First-principles data

r2SCAN predicts that AgBSe₂ [I-42d] has a 4d orbital population per Ag atom (occupied states) of 9.9, a band center ε_4d − E_VBM of occupied Ag states of -3.46 eV, a 2p orbital population per B atom (occupied states) of 2.3, a 4p orbital population per Se atom (occupied states) of 4.3 and a band center ε_4p − E_VBM of occupied Se states of -3.50 eV.
r2SCAN+U gives V₂OF₅ [P1] a 3d orbital population per V atom (occupied states) of 2.9, a band center ε_3d − E_VBM of occupied V states of -3.17 eV, a 2p orbital population per O atom (occupied states) of 4.6, a band center ε_2p − E_VBM of occupied O states of -3.90 eV, a 2p orbital population per F atom (occupied states) of 5.6 and a band center ε_2p − E_VBM of occupied F states of -4.98 eV.
r2SCAN+rVV10 gives C₃₆H₃₆N₂Si₂ [P-1] a 2p orbital population per N atom (occupied states) of 3.7, a band center ε_2p − E_VBM of occupied N states of -6.15 eV, a 1s orbital population per H atom (occupied states) of 0.6, a band center ε_1s − E_VBM of occupied H states of -5.76 eV, a 3p orbital population per Si atom (occupied states) of 1.6 and a band center ε_3p − E_VBM of occupied Si states of -3.98 eV.
r2SCAN predicts that YRu₄P₃ (yttrium ruthenium phosphide) [P4/mmm] has a 4d orbital population per Y atom (occupied states) of 2.1, a centroid of the occupied Y 4d PDOS (EF = 0) of -3.13 eV, a 4d orbital population per Ru atom (occupied states) of 7.4, a centroid of the occupied Ru 4d PDOS (EF = 0) of -2.66 eV, a 3p orbital population per P atom (occupied states) of 3.3 and a centroid of the occupied P 3p PDOS (EF = 0) of -5.25 eV.
r2SCAN+rVV10 gives Cs2Rb3KCl6 [C2/m] a 5p orbital population per Cs atom (occupied states) of 6.0, a band center ε_5p − E_VBM of occupied Cs states of -5.75 eV, a 4p orbital population per Rb atom (occupied states) of 6.0, a band center ε_4p − E_VBM of occupied Rb states of -8.19 eV, a 3p orbital population per K atom (occupied states) of 6.0 and a band center ε_3p − E_VBM of occupied K states of -11.07 eV.